DFT results

Task: estimate the r²SCAN+rVV10 result for amorphous Al59Hf41 oxide (remark: a learned potential made the glass).
Answer: high-frequency relative permittivity (ε$_{∞}$) 3.56 and static dielectric constant 13.6

Task: estimate the r²SCAN+rVV10 result for glassy SiPBOx (Si:P:B = 50:26:24) (remark: a learned potential made the glass; the cells have voids).
Answer: high-frequency relative permittivity (ε$_{∞}$) 2.21 and static dielectric constant 4.09

Task: estimate the r²SCAN+rVV10 result for amorphous Si$_{0.6}$Mg$_{0.4}$O$_{1.6}$ (remark: a learned potential made the glass).
Answer: high-frequency relative permittivity (ε$_{∞}$) 2.48 and static dielectric constant 6.39

Q: What does r²SCAN+rVV10 give for amorphous Si50Mg27Al23 oxide (remark: a learned potential made the glass)?
A: The high-frequency relative permittivity (ε$_{∞}$) is 2.47 and the static dielectric constant is 6.66.